compound & space group & theory & result \\
\hline
hexagonal InGaAlP$_{3}$ & No. 186 & r²SCAN & unit cell volume 265.5 Å³; number of atoms in the cell 12; volume per atom 22.13 Å³ \\
monoclinic ZrSiC$_{2}$ & No. 6 & r²SCAN & unit cell volume 252.5 Å³; number of formula units Z 5; volume per atom 12.63 Å³ \\
rhombohedral Zn$_{2}$GaAl$_{3}$O$_{8}$ & No. 166 & WC & volume of the unit cell (hexagonal axes) 412.1 Å³; number of formula units Z 3 \\
cubic LiPd$_{3}$ & No. 225 & GGA-PBE & unit cell volume (Z = 4) 238.1 Å³ \\
Sr4NiSb3O12 & Im-3m & r2SCAN+U & volume of the conventional unit cell 529.2 Å³; number of atoms in the cell 40 \\
rhombohedral Rb$_{4}$(O$_{2}$)$_{3}$ & No. 161 & r²SCAN & unit-cell volume (hexagonal axes, Z = 6) 1173 Å³; volume per atom 19.55 Å³ \\
trigonal Cs$_{2}$BiTe$_{2}$I & No. 164 & r2SCAN+rVV10 & unit-cell volume (Z = 1) 265.5 Å³ \\
triclinic TaSbF$_{10}$ & No. 2 & r2SCAN+rVV10 & conventional cell volume (24 atoms) 341.8 Å³ \\
BaSc2S2Se2 & Cccm & MACE-MPA-0 (machine-learned potential) & conventional cell volume 858.7 Å³; number of formula units Z 4 \\
rhombohedral HgZnSeTe & No. 160 & Stillinger-Weber (force field) & volume of the conventional unit cell (hexagonal axes) 338.7 Å³; number of formula units Z 3; volume per atom 28.23 Å³ \\
FrGaS2 & C2/c & r2SCAN+rVV10 & cell volume V 500.8 Å³; number of formula units Z 4 \\
monoclinic Cu$_{4}$Zn$_{5}$Al & No. 12 & r²SCAN & cell volume V 273.4 Å³; number of formula units Z 2 \\